According to MACE-MPA-0 (machine-learned potential), YCd2AsO6 [R3] has a unit-cell volume (hexagonal axes) of 379.5 Å³ and a number of atoms in the cell of 30.